First-principles data

formula & space group & system & theory & remark & result \\
\hline
CdC$_2$O$_2$N$_2$H$_6$I$_2$ & No. 2 & p-type conduction & HSE06 + spin-orbit coupling & - & thermopower at 900 K for a doping level of 1e+18 cm⁻³ 701 uV/K; thermopower at 900 K for a doping level of 1e+19 cm⁻³ 502 uV/K; thermopower at 900 K for a doping level of 1e+20 cm⁻³ 302 uV/K; thermopower at 900 K for a doping level of 1e+21 cm⁻³ 92 uV/K \\
TiKPSe$_5$ & No. 12 & n-type carriers & r²SCAN + spin-orbit coupling & The undoped crystal's own electrons and holes change the coefficient by 10 μV/K or more up to 10¹⁹ per cm³ at 900 K, and the second set's often at heavier doping and lower temperature too. Those values hang on the gap, and on giving electrons and holes the same relaxation time. r2SCAN usually makes a gap too narrow. HSE06 gives these bands a gap of 1.63 eV & thermopower at 900 K for a doping level of 1e+18 cm⁻³ -322 uV/K; thermopower at 900 K for a doping level of 1e+19 cm⁻³ -491 uV/K; thermopower at 900 K for a doping level of 1e+20 cm⁻³ -304 uV/K; thermopower at 900 K for a doping level of 1e+21 cm⁻³ -100 uV/K \\
beta-hafnium nitride chloride & - & p-type conduction & HSE06 + spin-orbit coupling & - & thermopower at 900 K for a doping level of 1e+18 cm⁻³ 655 uV/K; thermopower at 900 K for a doping level of 1e+19 cm⁻³ 458 uV/K; thermopower at 900 K for a doping level of 1e+20 cm⁻³ 265 uV/K; thermopower at 900 K for a doping level of 1e+21 cm⁻³ 114 uV/K \\
WMg$_2$SrN$_4$ & No. 31 & n-type carriers & r²SCAN + spin-orbit coupling & - & thermopower at 900 K for a doping level of 1e+18 cm⁻³ -633 uV/K; thermopower at 900 K for a doping level of 1e+19 cm⁻³ -435 uV/K; thermopower at 900 K for a doping level of 1e+20 cm⁻³ -242 uV/K; thermopower at 900 K for a doping level of 1e+21 cm⁻³ -94 uV/K \\
Ba$_2$CaB$_2$O$_6$ & No. 12 & p-type conduction & r²SCAN + spin-orbit coupling & - & thermopower at 900 K for a doping level of 1e+18 cm⁻³ 825 uV/K; thermopower at 900 K for a doping level of 1e+19 cm⁻³ 627 uV/K; thermopower at 900 K for a doping level of 1e+20 cm⁻³ 429 uV/K; thermopower at 900 K for a doping level of 1e+21 cm⁻³ 232 uV/K \\
Rb$_3$BAs$_2$ & No. 15 & p-type conduction & r²SCAN + spin-orbit coupling & - & thermopower at 900 K for a doping level of 1e+18 cm⁻³ 746 uV/K; thermopower at 900 K for a doping level of 1e+19 cm⁻³ 548 uV/K; thermopower at 900 K for a doping level of 1e+20 cm⁻³ 350 uV/K; thermopower at 900 K for a doping level of 1e+21 cm⁻³ 160 uV/K \\
hexagonal dysprosium trihydride & - & n-type carriers & HSE06 & - & thermopower at 900 K for a doping level of 1e+18 cm⁻³ 6 uV/K; thermopower at 900 K for a doping level of 1e+19 cm⁻³ -139 uV/K; thermopower at 900 K for a doping level of 1e+20 cm⁻³ -143 uV/K \\
Tl$_3$SbS$_3$ & No. 160 & p-type conduction & r²SCAN + spin-orbit coupling & The undoped crystal's own electrons and holes change the coefficient by 10 μV/K or more up to 10¹⁸ per cm³ at 900 K, and the second set's often at heavier doping and lower temperature too. Those values hang on the gap, and on giving electrons and holes the same relaxation time. r2SCAN usually makes a gap too narrow. HSE06 gives these bands a gap of 1.58 eV & thermopower at 900 K for a doping level of 1e+18 cm⁻³ 742 uV/K; thermopower at 900 K for a doping level of 1e+19 cm⁻³ 557 uV/K; thermopower at 900 K for a doping level of 1e+20 cm⁻³ 362 uV/K; thermopower at 900 K for a doping level of 1e+21 cm⁻³ 185 uV/K \\
alpha-vanadium pentoxide & - & n-type carriers & r²SCAN + spin-orbit coupling & - & thermopower at 900 K for a doping level of 1e+18 cm⁻³ -779 uV/K; thermopower at 900 K for a doping level of 1e+19 cm⁻³ -581 uV/K; thermopower at 900 K for a doping level of 1e+20 cm⁻³ -383 uV/K; thermopower at 900 K for a doping level of 1e+21 cm⁻³ -192 uV/K \\
Ba2CaIn2As4 & C2/m & electrons & HSE06 + spin-orbit coupling & - & thermopower at 900 K for a doping level of 1e+18 cm⁻³ -350 uV/K; thermopower at 900 K for a doping level of 1e+19 cm⁻³ -369 uV/K; thermopower at 900 K for a doping level of 1e+20 cm⁻³ -199 uV/K; thermopower at 900 K for a doping level of 1e+21 cm⁻³ -56 uV/K \\
4H-tin diselenide & - & p-type conduction & r²SCAN + spin-orbit coupling & The undoped crystal's own electrons and holes change the coefficient by 10 μV/K or more up to 10¹⁸ per cm³ at 600 K and up to 10¹⁹ at 900 K, and the second set's often at heavier doping and lower temperature too. Those values, of which some even have their sign reversed, hang on the gap, and on giving electrons and holes the same relaxation time. r2SCAN usually makes a gap too narrow. HSE06 gives these bands a gap of 1.03 eV & thermopower at 900 K for a doping level of 1e+18 cm⁻³ -289 uV/K; thermopower at 900 K for a doping level of 1e+20 cm⁻³ 397 uV/K; thermopower at 900 K for a doping level of 1e+21 cm⁻³ 222 uV/K \\
PdAl & P213 & holes & HSE06 + spin-orbit coupling & - & thermopower at 900 K for a doping level of 1e+18 cm⁻³ 33 uV/K; thermopower at 900 K for a doping level of 1e+19 cm⁻³ 33 uV/K; thermopower at 900 K for a doping level of 1e+20 cm⁻³ 34 uV/K; thermopower at 900 K for a doping level of 1e+21 cm⁻³ 34 uV/K \\
Ag$_5$PS$_4$Cl$_2$ & No. 38 & p-type conduction & HSE06 + spin-orbit coupling & - & thermopower at 900 K for a doping level of 1e+18 cm⁻³ 774 uV/K; thermopower at 900 K for a doping level of 1e+19 cm⁻³ 576 uV/K; thermopower at 900 K for a doping level of 1e+20 cm⁻³ 378 uV/K; thermopower at 900 K for a doping level of 1e+21 cm⁻³ 188 uV/K \\
AgMg2InSe4 & Cm & holes & HSE06 + spin-orbit coupling & - & thermopower at 900 K for a doping level of 1e+18 cm⁻³ 669 uV/K; thermopower at 900 K for a doping level of 1e+19 cm⁻³ 481 uV/K; thermopower at 900 K for a doping level of 1e+20 cm⁻³ 284 uV/K; thermopower at 900 K for a doping level of 1e+21 cm⁻³ 93 uV/K \\
Ti$_3$Ba$_2$O$_8$ & No. 12 & p-type conduction & r²SCAN + spin-orbit coupling & - & thermopower at 900 K for a doping level of 1e+18 cm⁻³ 827 uV/K; thermopower at 900 K for a doping level of 1e+19 cm⁻³ 629 uV/K; thermopower at 900 K for a doping level of 1e+20 cm⁻³ 431 uV/K; thermopower at 900 K for a doping level of 1e+21 cm⁻³ 237 uV/K \\
AgYBaTe$_3$ & No. 63 & p-type conduction & r²SCAN + spin-orbit coupling & The undoped crystal's own electrons and holes change the coefficient by 10 μV/K or more up to 10¹⁸ per cm³ at 900 K, and the second set's often at heavier doping and lower temperature too. Those values hang on the gap, and on giving electrons and holes the same relaxation time. r2SCAN usually makes a gap too narrow. HSE06 gives these bands a gap of 1.09 eV & thermopower at 900 K for a doping level of 1e+18 cm⁻³ 466 uV/K; thermopower at 900 K for a doping level of 1e+19 cm⁻³ 376 uV/K; thermopower at 900 K for a doping level of 1e+20 cm⁻³ 201 uV/K; thermopower at 900 K for a doping level of 1e+21 cm⁻³ 65 uV/K \\
Y4Zr3O12 & P-1 & electrons & HSE06 + spin-orbit coupling & - & thermopower at 900 K for a doping level of 1e+18 cm⁻³ -727 uV/K; thermopower at 900 K for a doping level of 1e+19 cm⁻³ -529 uV/K; thermopower at 900 K for a doping level of 1e+20 cm⁻³ -332 uV/K; thermopower at 900 K for a doping level of 1e+21 cm⁻³ -142 uV/K \\
PdLa$_2$BaO$_5$ & No. 127 & p-type conduction & r²SCAN + spin-orbit coupling & - & thermopower at 900 K for a doping level of 1e+18 cm⁻³ 858 uV/K; thermopower at 900 K for a doping level of 1e+19 cm⁻³ 660 uV/K; thermopower at 900 K for a doping level of 1e+20 cm⁻³ 461 uV/K; thermopower at 900 K for a doping level of 1e+21 cm⁻³ 264 uV/K \\
NbBO$_4$ & No. 141 & p-type conduction & HSE06 + spin-orbit coupling & - & thermopower at 900 K for a doping level of 1e+18 cm⁻³ 769 uV/K; thermopower at 900 K for a doping level of 1e+19 cm⁻³ 571 uV/K; thermopower at 900 K for a doping level of 1e+20 cm⁻³ 374 uV/K; thermopower at 900 K for a doping level of 1e+21 cm⁻³ 190 uV/K \\
potassium pentasulfide & No. 19 & p-type conduction & r²SCAN + spin-orbit coupling & - & thermopower at 900 K for a doping level of 1e+18 cm⁻³ 769 uV/K; thermopower at 900 K for a doping level of 1e+19 cm⁻³ 570 uV/K; thermopower at 900 K for a doping level of 1e+20 cm⁻³ 372 uV/K; thermopower at 900 K for a doping level of 1e+21 cm⁻³ 179 uV/K \\
ZnMgTe$_2$ & No. 31 & p-type conduction & HSE06 + spin-orbit coupling & - & thermopower at 900 K for a doping level of 1e+18 cm⁻³ 645 uV/K; thermopower at 900 K for a doping level of 1e+19 cm⁻³ 447 uV/K; thermopower at 900 K for a doping level of 1e+20 cm⁻³ 255 uV/K; thermopower at 900 K for a doping level of 1e+21 cm⁻³ 97 uV/K \\
InAuSe$_2$ & No. 121 & p-type conduction & r²SCAN + spin-orbit coupling & - & thermopower at 900 K for a doping level of 1e+18 cm⁻³ 727 uV/K; thermopower at 900 K for a doping level of 1e+19 cm⁻³ 529 uV/K; thermopower at 900 K for a doping level of 1e+20 cm⁻³ 332 uV/K; thermopower at 900 K for a doping level of 1e+21 cm⁻³ 140 uV/K \\
half-Heusler NiScSb & No. 216 & n-type carriers & HSE06 + spin-orbit coupling & - & thermopower at 900 K for a doping level of 1e+18 cm⁻³ 11 uV/K; thermopower at 900 K for a doping level of 1e+19 cm⁻³ -71 uV/K; thermopower at 900 K for a doping level of 1e+20 cm⁻³ -283 uV/K; thermopower at 900 K for a doping level of 1e+21 cm⁻³ -134 uV/K \\
ScAgF$_4$ & No. 14 & p-type conduction & HSE06 + spin-orbit coupling & - & thermopower at 900 K for a doping level of 1e+18 cm⁻³ 799 uV/K; thermopower at 900 K for a doping level of 1e+19 cm⁻³ 601 uV/K; thermopower at 900 K for a doping level of 1e+20 cm⁻³ 403 uV/K; thermopower at 900 K for a doping level of 1e+21 cm⁻³ 208 uV/K \\
BaPd2P4 & I4/mmm & electrons & r²SCAN + spin-orbit coupling & The undoped crystal's own electrons and holes change the coefficient by 10 μV/K or more up to 10²¹ per cm³ at 300 K, up to 10²¹ at 600 K and up to 10²¹ at 900 K, and the second set's often at heavier doping and lower temperature too. Those values, of which some even have their sign reversed, hang on the overlap, and on giving electrons and holes the same relaxation time. r2SCAN can close a real gap. HSE06 gives these bands no gap & thermopower at 900 K for a doping level of 1e+18 cm⁻³ 30 uV/K; thermopower at 900 K for a doping level of 1e+19 cm⁻³ 30 uV/K; thermopower at 900 K for a doping level of 1e+20 cm⁻³ 29 uV/K; thermopower at 900 K for a doping level of 1e+21 cm⁻³ 8 uV/K \\
thulium phosphide & No. 225 & n-type carriers & HSE06 & - & thermopower at 900 K for a doping level of 1e+18 cm⁻³ -15 uV/K; thermopower at 900 K for a doping level of 1e+19 cm⁻³ -15 uV/K; thermopower at 900 K for a doping level of 1e+20 cm⁻³ -20 uV/K; thermopower at 900 K for a doping level of 1e+21 cm⁻³ -42 uV/K \\
rubidium tetrafluoroaluminate & No. 123 & n-type carriers & r²SCAN + spin-orbit coupling & - & thermopower at 900 K for a doping level of 1e+18 cm⁻³ -549 uV/K; thermopower at 900 K for a doping level of 1e+19 cm⁻³ -352 uV/K; thermopower at 900 K for a doping level of 1e+20 cm⁻³ -168 uV/K \\
CeHf3O8 & P-1 & electrons & HSE06 + spin-orbit coupling & The electrons are so heavy that they may hop rather than move in bands, which the calculation assumes & thermopower at 900 K for a doping level of 1e+18 cm⁻³ -912 uV/K; thermopower at 900 K for a doping level of 1e+19 cm⁻³ -714 uV/K; thermopower at 900 K for a doping level of 1e+20 cm⁻³ -515 uV/K; thermopower at 900 K for a doping level of 1e+21 cm⁻³ -316 uV/K \\
AgRb$_2$PS$_4$ & No. 2 & p-type conduction & HSE06 + spin-orbit coupling & - & thermopower at 900 K for a doping level of 1e+18 cm⁻³ 779 uV/K; thermopower at 900 K for a doping level of 1e+19 cm⁻³ 581 uV/K; thermopower at 900 K for a doping level of 1e+20 cm⁻³ 382 uV/K; thermopower at 900 K for a doping level of 1e+21 cm⁻³ 185 uV/K \\
VTaO$_5$ & No. 14 & n-type carriers & r²SCAN + spin-orbit coupling & - & thermopower at 900 K for a doping level of 1e+18 cm⁻³ -633 uV/K; thermopower at 900 K for a doping level of 1e+19 cm⁻³ -436 uV/K; thermopower at 900 K for a doping level of 1e+20 cm⁻³ -244 uV/K; thermopower at 900 K for a doping level of 1e+21 cm⁻³ -78 uV/K \\
TiPtSr$_2$O$_6$ & No. 87 & n-type carriers & HSE06 + spin-orbit coupling & - & thermopower at 900 K for a doping level of 1e+18 cm⁻³ -695 uV/K; thermopower at 900 K for a doping level of 1e+19 cm⁻³ -497 uV/K; thermopower at 900 K for a doping level of 1e+20 cm⁻³ -303 uV/K; thermopower at 900 K for a doping level of 1e+21 cm⁻³ -129 uV/K \\
InI & Cmcm & holes & HSE06 + spin-orbit coupling & - & thermopower at 900 K for a doping level of 1e+18 cm⁻³ 581 uV/K; thermopower at 900 K for a doping level of 1e+19 cm⁻³ 385 uV/K; thermopower at 900 K for a doping level of 1e+20 cm⁻³ 202 uV/K; thermopower at 900 K for a doping level of 1e+21 cm⁻³ 71 uV/K \\